Simulation summary

Calculations on Y$_{8}$As$_{4}$P$_{3}$S [R$\bar{3}$m, rhombohedral] with r2SCAN yield an absorptive part of the interband relative permittivity at 3 eV of 8.5 and an absorptive part of the interband relative permittivity at 5 eV of 8.7. With r2SCAN, we obtain for BaPd$_{5}$Ge$_{3}$ [Cmcm, orthorhombic] an absorptive part of the interband relative permittivity at 0.5 eV of 59, an absorptive part of the interband relative permittivity at 0.75 eV of 55, an absorptive part of the interband relative permittivity at 1 eV of 35, an absorptive part of the interband relative permittivity at 1.25 eV of 31, an absorptive part of the interband relative permittivity at 1.5 eV of 24 and an absorptive part of the interband relative permittivity at 2 eV of 16. Calculations on Hf$_{4}$AuAl$_{3}$ [Pmm2, orthorhombic] with r2SCAN yield an absorptive part of the interband relative permittivity at 3 eV of 13 and an absorptive part of the interband relative permittivity at 5 eV of 10. Calculations on La$_{5}$Cu$_{2}$Au$_{3}$Al$_{15}$ [I4mm, tetragonal] with r2SCAN yield an absorptive part of the interband relative permittivity at 0.5 eV of 23, an absorptive part of the interband relative permittivity at 0.75 eV of 53, an absorptive part of the interband relative permittivity at 1 eV of 37, an absorptive part of the interband relative permittivity at 1.25 eV of 32, an absorptive part of the interband relative permittivity at 1.5 eV of 28 and an absorptive part of the interband relative permittivity at 2 eV of 24. With r2SCAN, we obtain for La2Pt3AuGe4 [P-4m2] an absorptive part of the interband relative permittivity at 0.5 eV of 52, an absorptive part of the interband relative permittivity at 0.75 eV of 34, an absorptive part of the interband relative permittivity at 1 eV of 22, an absorptive part of the interband relative permittivity at 1.25 eV of 20, an absorptive part of the interband relative permittivity at 1.5 eV of 17 and an absorptive part of the interband relative permittivity at 2 eV of 14. Calculations on ZrPdAuAl [P6$_{3}$mc, hexagonal] with r2SCAN yield an absorptive part of the interband relative permittivity at 3 eV of 15 and an absorptive part of the interband relative permittivity at 5 eV of 11. Calculations on trigonal IrTe$_{2}$ with r²SCAN+rVV10 yield an absorptive part of the interband relative permittivity at 3 eV of 14 and an absorptive part of the interband relative permittivity at 5 eV of 9.1. With r2SCAN, we obtain for Co3PtAl4 [P4/mmm] an absorptive part of the interband relative permittivity at 3 eV of 10 and an absorptive part of the interband relative permittivity at 5 eV of 8.7. Calculations on La3Ni2Ge7 [Cmmm] with r2SCAN yield an absorptive part of the interband relative permittivity at 3 eV of 15 and an absorptive part of the interband relative permittivity at 5 eV of 9.0. With r2SCAN, we obtain for TbPtSn [P$\bar{6}$2m, hexagonal] an absorptive part of the interband relative permittivity at 3 eV of 18 and an absorptive part of the interband relative permittivity at 5 eV of 8.6. With r²SCAN+rVV10, we obtain for Ba4AsSBr2 [P2/m] an absorptive part of the interband relative permittivity at 3 eV of 2.0 and an absorptive part of the interband relative permittivity at 5 eV of 3.7. Calculations on MgZr$_{4}$Cu [P4/mmm, tetragonal] with r2SCAN yield an absorptive part of the interband relative permittivity at 0.5 eV of 63, an absorptive part of the interband relative permittivity at 0.75 eV of 56, an absorptive part of the interband relative permittivity at 1 eV of 44, an absorptive part of the interband relative permittivity at 1.25 eV of 43, an absorptive part of the interband relative permittivity at 1.5 eV of 31 and an absorptive part of the interband relative permittivity at 2 eV of 22.